First-principles data

HfMo5N6 (#162)
functional: MACE-MPA-0 (machine-learned potential)
volume of the unit cell (12 atoms): 124.2 Å³

Ru3AuAlB7 (#6)
functional: PET-MAD-S 1.6 (machine-learned potential)
unit cell volume (12 atoms): 123.2 Å³

Zn2InNbN4 (#31)
functional: r2SCAN+rVV10
cell volume (16 atoms): 210.1 Å³

Cs2Zn3Sn2Bi6 (#217)
functional: DFT (r2SCAN)
unit cell volume (Z = 4): 1752 Å³

K3YI6 (#148)
functional: DFT (r2SCAN)
unit-cell volume (hexagonal axes, Z = 3): 1439 Å³

TaNb5Ir2 (#139)
functional: DFT (r2SCAN)
cell volume V: 272.8 Å³
number of formula units Z: 2

TiSiC2 (#115)
functional: DFT (r2SCAN)
unit cell volume: 47.01 Å³
number of formula units Z: 1

α-anhydrous beryllium sulfate
functional: DFT (PBEsol)
volume of the unit cell (12 atoms): 142.3 Å³
volume per atom: 11.86 Å³